DFT results

Li3Mn(CO3)3 in Ama2 / r2SCAN+U (remark: the magnetic order is undecided) / maximum on-site magnetic moment 3.40 Bohr magnetons / μ_0M 0.28 T / energy change from FM to the most stable non-FM ordering 0.0 meV per magnetic atom
Sr4NF5 in Immm / r2SCAN shifted to the HSE06 gap / direct optical absorption onset E_onset at 1 μm⁻¹ 2.93 eV / calculated absorption threshold measured from the band-gap energy 0.20 eV / direct optical absorption onset E_onset at 10 μm⁻¹ 4.27 eV / linear absorption coefficient (direct transitions, 589 nm) 0.00 per μm / ideal solar cell efficiency for a 0.5 μm thick absorber with direct absorption only 4.9 %
Ac2Ir5B4 in Fmmm / r2SCAN / real part of the dielectric constant at a wavelength of 633 nm 9.7 / imaginary part of the dielectric function at 633 nm 22
AgCu2SbS4 in I-42m / HSE06 / calculated band gap 0.97 eV
LiBH4 phase III / r2SCAN / K/G 1.89 / longitudinal speed of sound 6.52 km/s / transverse elastic wave velocity v_t 3.63 km/s / Debye-averaged speed of sound 4.04 km/s / Debye temperature θ_D 593 K / minimum lattice thermal conductivity κ_min 1.9 W/m·K
Cs2CeNp3O12 in R-3m / r2SCAN / atomic volume 19.2 Å^3/atom
LiLaCe2N4 in Cmcm / r2SCAN / elastic constant C44 69.4 GPa / elastic constant C55 69.1 GPa / elastic constant C66 30.6 GPa
Pb4ZrTi3O12 in I4mm, Pb-site Bi, under the most favorable growth conditions for the defect / r2SCAN with HSE06 band edges (remark: further charges may be stable) / defect formation enthalpy with the Fermi energy at midgap -0.06 eV
BaIn2Te2Se2 in Cccm / r2SCAN+rVV10 and r2SCAN / α_h 1.62 / hole polaron binding energy 32 meV / m* (hole polaron) 1.2 m₀ / averaged LO-phonon energy E_LO 19 meV
KNaS3 in Cmc21 / HSE06 / calculated smallest direct band-gap energy E_g,dir 2.43 eV / calculated band gap in the presence of spin-orbit coupling 2.34 eV
MoNi2Ga in P4/mmm / LDA / near-Fermi-level density of states (DOS, window half-width ≈ 0.2 eV) 0.782 states/eV per atom / average v_F 3.900 10⁵ m/s
Sr3(PO4)2 in P21/c / r2SCAN / m_h* (6° from a) 6.5 m₀ / m* of holes at 6° from the normal to (001) 21 m₀ / effective hole mass parallel to b 31 m₀
Mg2InSbN4 in Pmn21, N vacancy, 4b position, fractional coordinates 0.24, 0.83, 0.12 / DD-RSH-CAM / triple donor level (2+/3+) above E_v 0.16 eV / triple donor level (2+/3+) below E_c 2.53 eV / double donor level (+/2+) above E_v 0.57 eV / double donor level (+/2+) below E_c 2.12 eV / donor level (0/+) above E_v 2.67 eV / donor level (0/+) below E_c 0.03 eV
HfPt4S4Se6 in C2/m, two-dimensional crystal, 2 monolayers / r2SCAN+D3(BJ) / cleavage energy 0.41 J/m2
KCrO3Cl in P21/c / r2SCAN shifted to the HSE06 gap / refractive index n (λ → ∞) 1.86 / optical permittivity ε_opt 3.45 / 589 nm refractive index 1.92 / long-wavelength Δn 0.056 / birefringence at 589 nm 0.060 / Abbe value 19
TiNi5 in F-43m / SOGGA / atomic volume 11.2 Å^3/atom